Calculated properties

At the DFT-HSE06 level, Li2IrAgH6 (space group P-3m1) shows a computed band gap of 3.0 eV.
According to DFT-r2SCAN, BaAl2Se4 (space group Cccm) has a computed band gap of 3.6 eV.
According to DFT-HSE06, a chemically disordered alloy of CuxAg1−xAlS2 (x = 0.875) (space group I-42d) has a computed band gap of 3.1 eV.
At the DFT-HSE06 level, Y4Si3H4Br4F10 (space group P-1) shows a computed band gap of 4.6 eV.
According to DFT-HSE06, ordered Mg0.25Cd0.5Zn0.25S (space group I-42m) has a computed band gap of 2.9 eV.
According to DFT-HSE06, Li3GdI2Br4 (space group C2) has a computed band gap of 4.0 eV.
At the DFT-HSE06 level, RbAgZnSe2 (space group Cmme) shows a computed band gap of 2.5 eV.
According to DFT-HSE06, a chemically disordered alloy of Si2.833Te0.167N4 (space group P6_3/m) has a computed band gap of 3.1 eV.
According to PBEsol+DMFT, RuIrGeSi (space group P4mm) has a computed band gap of 0.0 eV.
At the DFT-HSE06 level, Zr3O3N2 (space group Cmc2_1) shows a computed band gap of 4.1 eV.
At the DFT-HSE06 level, Cs5BiMo4O16 (space group C2/c) shows a computed band gap of 4.9 eV.
According to DFT-r2SCAN, Hf2Co2Ni5 (space group C2/m) has a computed band gap of 0.0 eV.